Computed values

PET-OMat-S (machine-learned potential) run on BaMg2Te2S (space group Imm2) finished: BaMg2S3–BaMg2Te3 mixing energy (Immm endmembers as reference) = 32.62 meV per atom